{"formula": "SrRuAs", "sg": "#129", "xc": "PBEsol+DMFT", "Sommerfeld coefficient [mJ/(mol K²)]": 5.322}
{"formula": "BaCoGe2", "sg": "#63", "xc": "r²SCAN", "convex hull distance ΔE_hull [meV/atom]": 160, "cohesion energy [eV atom⁻¹]": 3.94, "total density of states (TDOS) at EF [per eV per atom]": 0.40, "γ_bare [mJ/(mol K²)]": 3.76, "ρ [g/cc]": 6.32}
{"formula": "TaNi2Se2", "sg": "Pnma", "xc": "r²SCAN+rVV10, harmonic, at constant volume", "r²SCAN-calculated harmonic lattice heat capacity Cv at 298 K [J/(mol K)]": 117.0}
{"formula": "Ti5Ni6Zn", "sg": "#71", "xc": "r²SCAN", "convex hull distance ΔE_hull [meV/atom]": 49, "cohesion energy [eV atom⁻¹]": 4.76, "total density of states (TDOS) at EF [per eV per atom]": 0.87, "γ_bare [mJ/(mol K²)]": 24.7, "ρ [g/cc]": 6.90}
{"formula": "V5Ga4", "sg": "I4/mmm", "xc": "r²SCAN", "convex hull distance ΔE_hull [meV/atom]": 74, "cohesion energy [eV atom⁻¹]": 4.08, "total density of states (TDOS) at EF [per eV per atom]": 0.30, "γ_bare [mJ/(mol K²)]": 6.30, "ρ [g/cc]": 6.99}
{"formula": "cubic BP", "xc": "r²SCAN, harmonic", "band-edge frequency ratio f_upper/f_lower of the first phononic bandgap calculated with r2SCAN (1 if no gap exists)": 1.25, "r2SCAN-calculated energy of zero-point motion [meV/atom]": 102.5, "DFT (r2SCAN) vibrational entropy at T = 298 K [J/(mol K)]": 19.2, "lab value": "standard entropy 6.4 cal/(mol K) (cubic, 298 K)"}
{"formula": "amorphous Sb48Te29Se23", "xc": "r²SCAN+rVV10", "remark": "a learned potential made the glass", "vibrational entropy at 300 K [k_B per atom]": 5.81, "zero-point vibrational energy [meV/atom]": 18.6}
{"formula": "tau4-FeAl3Si2", "sg": "#60", "xc": "PBEsol+DMFT at 600 K with a fixed double counting", "proportion of states on the magnetic ions at the poorer edge of the DMFT band gap, defined as 0 if the gap is absent or set by a broad band [%]": 0.00, "electronic heat capacity coefficient by DMFT [mJ/(mol K²)]": 4.92}